DFT results

## La2Co2O5 [I-42m]
DFT-r2SCAN results
unit cell volume (18 atoms): 248.6 Å³

## EuMnCoP₂ [I4̄m2, No. 119]
PET-OMat-S (machine-learned potential) results
unit cell volume (10 atoms): 155.5 Å³

## K₃VO₃Se [R3c, No. 161]
DFT-r2SCAN results
unit cell volume (hexagonal axes, 48 atoms): 1069 Å³
volume per atom: 22.28 Å³

## Ga₂PSb [P3m1, No. 156]
DFT-PBEsol results
unit cell volume: 96.59 Å³
number of formula units Z: 1

## Si₅GeN₈ [R3̄m, No. 166]
DFT-PBEsol results
unit cell volume (hexagonal axes): 360.1 Å³
number of formula units Z: 3
volume per atom: 8.574 Å³

## Fe₂CoZn₇O₁₀ [P1, No. 1]
PBE+U results
unit cell volume (20 atoms): 251.4 Å³

## Mg₃Te₂S [Cm, No. 8]
HSE06+D3(BJ) results
unit cell volume (24 atoms): 663.5 Å³
volume per atom: 27.65 Å³

## MnAl₂B₂ [P4/mbm, No. 127]
DFT-PBEsol results
unit cell volume: 96.32 Å³
number of atoms in the cell: 10